{"formula": "Hf2Cr4Ge3C3", "sg": "C2/c", "xc": "DFT (r2SCAN)", "Cr-site μ_spin magnitude (incl. SOC) [Bohr magnetons]": 1.68}